{"compound": "MgBeZnTe3", "space_group": "P3m1", "method": "HSE", "volume of the conventional unit cell [Å³]": 169.0, "number of atoms in the cell": 6}
{"compound": "Mn4Co2SiGe", "space_group": "No. 115", "method": "r²SCAN", "remark": "doubtful", "volume of the conventional unit cell [Å³]": 93.42, "number of formula units Z": 1}
{"compound": "InB3As2Sb2", "space_group": "C2", "method": "GGA-PBEsol", "volume of the conventional unit cell [Å³]": 300.5, "number of formula units Z": 2}
{"compound": "tin molybdenum sulfide SnMoS4", "space_group": "No. 187", "method": "PET-OMat-S+D3(BJ) (machine-learned potential)", "volume of the conventional unit cell [Å³]": 117.6, "number of atoms in the cell": 6}
{"compound": "Zr-Ni-Ga compound Zr2Ni2Ga", "space_group": "No. 65", "method": "r²SCAN", "volume of the conventional unit cell (Z = 2) [Å³]": 163.0}
{"compound": "Mg-Co compound MgCo2", "space_group": "No. 194", "method": "EAM (force field)", "volume of the conventional unit cell (12 atoms) [Å³]": 175.7}
{"compound": "PdGa6Al", "space_group": "C2/m", "method": "r²SCAN", "volume of the conventional unit cell (16 atoms) [Å³]": 281.3}
{"compound": "copper magnesium gallium sulfide CuMg2GaS4", "space_group": "No. 82", "method": "PET-OMAD-S (machine-learned potential)", "volume of the conventional unit cell [Å³]": 324.8, "number of formula units Z": 2}
{"compound": "lanthanum nickel antimonide LaNiSb", "space_group": "No. 194", "method": "r²SCAN", "volume of the conventional unit cell [Å³]": 143.0, "number of atoms in the cell": 6}
{"compound": "Hf-Co-Ni compound Hf3CoNi2", "space_group": "No. 123", "method": "r²SCAN", "volume of the conventional unit cell [Å³]": 94.86, "number of formula units Z": 1}
{"compound": "Mo", "space_group": "Im-3m", "method": "r²SCAN+D3(BJ)", "volume of the conventional unit cell (2 atoms) [Å³]": 30.85, "volume per atom [Å³]": 15.43}
{"compound": "strontium gold phosphide SrAuP", "space_group": "No. 62", "method": "r²SCAN+rVV10", "volume of the conventional unit cell (12 atoms) [Å³]": 304.7}
{"compound": "ordered K0.2Na0.8I", "space_group": "No. 71", "method": "r²SCAN+D3(BJ)-ATM", "volume of the conventional unit cell (20 atoms) [Å³]": 700.6}
{"compound": "Pd-Ni-In compound Pd2Ni3In2", "space_group": "No. 12", "method": "r²SCAN", "volume of the conventional unit cell (14 atoms) [Å³]": 201.2}
{"compound": "TaNbC2", "space_group": "P-6m2", "method": "PET-OMat-S (machine-learned potential)", "volume of the conventional unit cell [Å³]": 46.73, "number of atoms in the cell": 4}
{"compound": "Rh-Ag compound Rh7Ag", "space_group": "No. 225", "method": "PET-OMat-S (machine-learned potential)", "volume of the conventional unit cell (32 atoms) [Å³]": 461.3, "volume per atom [Å³]": 14.42}